Computed values

Crystal & Symmetry & Case & Method & Result \\
\hline
GaMn$_2$Si & Immm, orthorhombic & - & PBEsol & unit-cell parameter a 3.729 Å; lattice constant b 3.737 Å; lattice constant c 6.854 Å; ρ$_{calc}$ 7.221 g/cm³; average nearest-neighbor distance ⟨d$_{NN}$⟩ 2.532 Å; mean interatomic distance between gallium and its 12 nearest neighbouring atoms 2.569 Å \\
GaTi$_2$C MAX phase & - & C-site Si (SiC), 25% Si & r²SCAN & unit-cell parameter a 3.042 Å; lattice constant c 14.22 Å; avg. dopant–NN distance (6 neighbors) 2.692 Å; volumetric strain based on volume per atom 4.729 % \\
AlSiP & P3m1 & - & HSE06 & unit-cell parameter a 3.856 Å; lattice constant c 9.517 Å; ρ$_{calc}$ 2.331 g/cm³; average nearest-neighbor distance ⟨d$_{NN}$⟩ 2.332 Å; mean interatomic distance between phosphorus and its 4 nearest neighbouring atoms 2.358 Å \\
In$_2$Si$_2$O$_7$ & Fd-3m, cubic & O-site Ge (GeO) (4-fold site), 1 in 28 & HSE06 & unit-cell parameter a 9.561 Å; avg. dopant–NN distance (4 neighbors) 2.103 Å; volumetric strain based on volume per atom 4.790 % \\